Computed values

| compound | symmetry | system | theory | surface ionisation energy [eV] |
|---|---|---|---|---|
| Fe3LaBa2O9(01-12) surface | P-3m1, #164 | terminated by a half layer of O, with BaFeO beneath, from the bulk band edges | HSE06 | 5.76 |
| Be5Te3Se2(100) surface | I-4m2, #119 | Be5Te3Se2-terminated, with Be5Te3Se2 beneath, from the bulk band edges | r²SCAN | 5.49 |
| Zn2Cd2TeSe3(101) surface | C2, #5 | ZnSe-terminated, with Cd2TeSe beneath, from the bulk band edges | HSE06 | 6.07 |
| Ti2Sr2As2OF2(100) surface | I4/mmm, #139 | film thickness 8.0 Å | MS0 | 2.64 |